| Formula | Space group | Theory | Remark | Result |
|---|---|---|---|---|
| triclinic CuWO4 | P-1 | r²SCAN+U | - | net magnetic moment 0.00 μB/formula unit |
| Ba$_{23}$YBiTh$_7$S$_{56}$ | Cm | r²SCAN+rVV10 | - | total magnetization 0.00 μB per formula unit |
| CsKKr$_4$Te | P$\bar{6}$m2 | DFT-r2SCAN | - | magnetic moment 0.00 μB per formula unit |
| Hg$_4$CdS$_5$ | I$\bar{4}$m2 | r²SCAN+rVV10 | - | net moment 0.00 μB/formula unit |
| SrAl2O(BO3)2 | R-3c | DFT-r2SCAN | - | net moment per formula unit 0.00 μB |
| CoHfF6 | R-3 | DFT-r2SCAN | doubtful: the cell isn't fully relaxed; other calculations of this phase find no net moment | net magnetic moment 3.00 μB/formula unit |
| Li$_3$FeO$_3$ | Pnma | r²SCAN+U | - | total magnetic moment per formula unit 0.00 μB |
| Tl2Mn2OF5 | I4mm | r²SCAN+U | the magnetic order is undecided | total magnetic moment per formula unit 9.0 μB |
| LiCoF4 | I41/amd | DFT-PBE | another spin order may be lower | magnetic moment per formula unit 4.00 μB |
| cesium auride (CsAu) | Cmmm | r²SCAN+rVV10 | - | magnetic moment 0.00 μB/formula unit |
| β-copper aluminum oxide | - | DFT-r2SCAN | - | net magnetic moment 0.00 μB/formula unit |
| CaMnSb$_2$ | P4/nmm | DFT-HSE06 | - | total magnetic moment 0.00 μB/formula unit |